We ran the study of doping limits (r2SCAN+rVV10, against HSE06's band edges) on orthorhombic S3Sb2 [Pnma] and found that its n-type doping limit below the conduction-band bottom is 0.52 eV, its p-type doping limit above the valence-band top is 0.28 eV and its higher doping limit is 0.52 eV.

We ran the study of doping limits (r2SCAN+rVV10, against HSE06's band edges) on tetragonal HgK2S4Sn [I-42m] and found that its n-type doping limit below the conduction-band bottom is 0.59 eV.

We ran the study of doping limits (r2SCAN+rVV10, against HSE06's band edges) on orthorhombic BaP2Zn2 [Pnma] and found that its n-type doping limit below the conduction-band bottom is -0.18 eV and its p-type doping limit above the valence-band top is -0.72 eV.

We ran the study of doping limits (r2SCAN+rVV10, against HSE06's band edges) on trigonal Mg2P2Zn [P3m1] and found that its n-type doping limit below the conduction-band bottom is 0.357 eV and its p-type doping limit above the valence-band top is -0.11 eV.